Computed values

Formula; Symmetry; Case; Theory; Remark; Result
M'-type TbTaO₄; -; electrons in the conduction band; r²SCAN + SOC; -; "Seebeck coefficient at 300 K (doping 1e+18 per cm³) -629 μV/K; Seebeck coefficient at 300 K (doping 1e+19 per cm³) -432 μV/K; Seebeck coefficient at 300 K (doping 1e+20 per cm³) -238 μV/K; Seebeck coefficient at 300 K (doping 1e+21 per cm³) -79 μV/K"
LiMg₆Ga₃; #186; wavelength: 300, thickness: 10; GGA-PBEsol; -; "yellowness b* 0.0; chroma C* 0.0; share of sunlight that a flat surface absorbs 22 %; transmittance of daylight through a film 10 nm thick 16 %; width of the hyperbolic range of photon energy 0.00 eV; contrast of the reflectance between polarisations at 300 nm 8 points"
La₃AgSiS₇; #173; missing Ag atom (VAg); r²SCAN with HSE06 band edges; -; "transition level above valence band (+2/+1) 0.16 eV; transition level below conduction band (+2/+1) 2.64 eV; transition level above valence band (+1/0) 0.57 eV; transition level below conduction band (+1/0) 2.22 eV; transition level above valence band (0/-1) 0.86 eV; transition level below conduction band (0/-1) 1.94 eV"
Sr₄Te₃S; #221; +1% uniaxial deformation along [001]; PET-OMat-S (machine-learned potential); -; "energy relative to the unstrained cell 0.800 meV/atom; uniaxial stress, positive in tension 0.708 GPa"
Y₃Se₄; #12; -; r²SCAN+rVV10; -; "wavelength (dip in reflectance) 650 nm; reflectance (dip in reflectance) 11 %"
La5AsTe4; I4/mmm; -; r²SCAN+rVV10; -; "permittivity at 633 nm (ε1) 3.2; permittivity at 633 nm (ε2) 3.4"
Ir₂InPb; #123; -; vdW-DF-cx; -; lowest optical phonon at the zone centre (negative if imaginary) 73.41 cm⁻¹
Y₂CoGaC; #123; -; r²SCAN; -; "permittivity at 633 nm (ε1) -0.63; permittivity at 633 nm (ε2) 20"
Co₂NiSi₂; #160; -; GGA-PBEsol; without LO-TO splitting; top optical phonon 385 cm-1
Cu₃SiO₄; #121; -; G0W0@r²SCAN; -; "splitting of the conduction edge between the spins by G0W0 from r2SCAN 0.00 eV; splitting of the valence edge between the spins by G0W0 from r2SCAN 0.00 eV"
ScInIrO₆; #163; -; r²SCAN; -; "electron mass (in the ab plane) 3.4 m_e; electron mass (along c) 3.0 m_e"
La4O4Se3; Amm2; at 300 K; r²SCAN; -; "frequency below which heat is carried (50%) 50 cm-1; frequency below which heat is carried (90%) 173 cm-1"
AuSO₄; #2; -; r²SCAN+rVV10; -; "elastic constant (C11) 74.6 GPa; elastic constant (C12) 13.8 GPa; elastic constant (C13) 24.8 GPa; elastic constant (C22) 29.8 GPa; elastic constant (C23) 21.2 GPa; elastic constant (C33) 50.5 GPa"
Cs₂CdGeTe₄; #5; (001) surface; r²SCAN+rVV10; -; surface energy 0.1 J/m2
LaIrSn; #189; -; r²SCAN; -; "interband ε2 (0.5 eV) 56; interband ε2 (0.75 eV) 20; interband ε2 (1 eV) 21; interband ε2 (1.25 eV) 15; interband ε2 (1.5 eV) 18; interband ε2 (2 eV) 20"
Ni₂RhCu; #123; -; r²SCAN; -; "site moments (Ni) 0.76 μB; site moments (Rh) 0.91 μB"